1. Li7VN4 (space group P42/nmc): DFT (r2SCAN) orientationally averaged static dielectric constant ε(0) 10.6, average polar phonon energy 75 meV, mean energy of the phonon modes ⟨Eph⟩ 57 meV
2. SrZn2As2 (space group P-3m1): DFT (r2SCAN) orientationally averaged static dielectric constant ε(0) 18.2, average polar phonon energy 27 meV, mean energy of the phonon modes ⟨Eph⟩ 17 meV